DFT results

[PW91] monoclinic Hf3VO8 (C2/m) (remark: another spin order may be lower): total spin moment = 1.00 μB/formula unit
[r2SCAN+U] FeRh3O6 (R3): total spin moment = 0.00 μB/formula unit